r2SCAN+rVV10 with HSE06 band edges run on Rb2Pt3S4 [Fmmm], rubidium on the platinum site (RbPt), crystallographic site 8e, x/a = 0.25, y/b = 0.25, z/c = 0 (remark: further charges may be stable) finished: number of singly occupied orbitals in the 0 charge state = 1, number of singly occupied orbitals in the -1 charge state = 0.00
r2SCAN with HSE06 band edges run on orthorhombic aluminium molybdate, oxygen vacancy (VO), 8d site (0.24, 0.18, 0.49) finished: number of singly occupied orbitals in the +2 charge state = 0.00, number of singly occupied orbitals in the +1 charge state = 1
r2SCAN with HSE06 band edges run on Ca4Ta2O9 [P21/c], tantalum vacancy (VTa), crystallographic site 4e, x/a = 0.17, y/b = 0.51, z/c = 0.34 finished: number of singly occupied orbitals in the -5 charge state = 0.00
r2SCAN+rVV10 with HSE06 band edges run on GaPoBr [P21/c], zinc dopant on a gallium site (ZnGa) (remark: further charges may be stable) finished: number of singly occupied orbitals in the 0 charge state = 1, number of singly occupied orbitals in the -1 charge state = 0.00